Simulation summary

crystal & symmetry & functional & conventional cell volume (16 atoms) [Å³] & volume per atom [Å³] \\
\hline
KCu2Sb & C2/m & vdW-DF3-opt2 & 424.2 & 26.51 \\